r2SCAN gives Ca₂LuNbO₆ (calcium lutetium niobium oxide) in P2₁/c, #14 a static permittivity of 34.5.
r²SCAN and r²SCAN+rVV10 gives Mg2Sn2AsP3 in C2 a static permittivity of 10.9.
r²SCANh gives ordered Mg₀.₅Hg₀.₅SiP₂ in I-4, #82 a static permittivity of 12.0.
r2SCAN predicts that Na₂ZnSiO₄ in Pna2₁, #33 has a static permittivity of 7.5.
r²SCAN+U, with HSE06's ε∞ gives Ni₂SiO₄ in Fd-3m, #227 a static permittivity of 8.2. Experimentally, Ni2SiO4 (olivine, Pnma) has a static permittivity of 7.04 (ceramic, microwave frequency, 95.7% dense, Hakki-Coleman resonator).
r²SCAN and HSE06 gives Ag3ZnF8 in Cm a static permittivity of 7.8.
r²SCAN+D3 gives zinc-blende ZnS in F-43m, #216 a static permittivity of 8.3. Experiment gives it a static permittivity of 8.37 (sphalerite, 298 K, at 10 kHz).
r2SCAN gives In2AlP3 in I-4m2 a static permittivity of 11.4.
r2SCAN gives AgPN2 in I-42d a static permittivity of 11.2.
PBEsol predicts that Na₂PbHgCl₆ (sodium lead mercury chloride) in R3, #146 ([1-100] axis strained uniaxially by +1.5%) has a static permittivity of 12.6.
PBEsol gives Al₂S₂Se in Imm2, #44 (remark: doubtful) a static permittivity of 8.7.
PBEsol predicts that GdGaO₃ (gadolinium gallium oxide) in Pnma, #62 has a static permittivity of 21.7.
r²SCAN and r²SCAN+rVV10 gives Sn₂P₂Se₆ in Pc, #7 a static permittivity of 28.6.
PBEsol gives Ba₂CaH₆ (barium calcium hydride) in Fm-3m, #225 a static permittivity of 51.4.
r²SCANh predicts that CaBiAlTiO₆ in Pc, #7 has a static permittivity of 203.9.
r2SCAN gives PbGe(PO4)2 in C2/c a static permittivity of 19.2.
r2SCAN gives Hf2(PO4)2(SO4) in Cc a static permittivity of 7.5.
r2SCAN predicts that SrSiO₃ in P2₁2₁2₁, #19 has a static permittivity of 9.9. In experiments on SrSiO3 (C2/c), the static permittivity is 7 (approximate value).
r²SCAN+U and HSE06 gives Mg₂CoNb₂O₈ (magnesium cobalt niobium oxide) in C2/c, #15 a static permittivity of 15.7.
r²SCAN+D3(BJ) predicts that CsMg₄PAs₂ in P4/mmm, #123 (at p = 4.5 GPa) (remark: doubtful) has a static permittivity of 10.4.
r²SCAN and r²SCAN+rVV10 gives ordered W₀.₇₅Mo₀.₂₅Se₁.₅S₀.₅ in P3m1, #156 a static permittivity of 12.0.
r²SCAN+U and HSE06 gives Ba₂YCr₃O₇ (barium yttrium chromium oxide) in Pmmm, #47 a static permittivity of 19.0.
r²SCAN+U and HSE06 gives NiRhF₄ (nickel rhodium fluoride) in P-1, #2 a static permittivity of 6.3.
r2SCAN predicts that Tl₂CdPbBr₆ (thallium cadmium lead bromide) in R3, #146 has a static permittivity of 16.8.
r2SCAN gives defect stannite HgIn₂Te₄ a static permittivity of 14.4. As measured, HgIn2Te4 (I-42m) has a static permittivity of 9.64 (defect stannite, single crystal, along c, 300 K, infrared reflectivity).
r²SCANh gives ordered Sr₀.₂₅Ca₀.₇₅HfO₃ in Pm, #6 a static permittivity of 28.1.
r2SCAN gives Ca(HSeO₃)₂·H₂O in P-1, #2 a static permittivity of 6.2.
r2SCAN gives CaBiO₂Cl in P2₁/m, #11 a static permittivity of 12.8.
PBEsol gives ZnHg3W2O8 in P1 a static permittivity of 17.3.
r2SCAN gives YCu2InO4 in P-3m1 a static permittivity of 9.3.
r2SCAN predicts that Mg₂PdO₄ (magnesium palladium oxide) in Cmmm, #65 has a static permittivity of 8.8.
r²SCAN+D4 gives Ba₄As₂HBr in R-3m, #166 (+3% biaxial strain parallel to (0001), zero out-of-plane strain) a static permittivity of 19.8.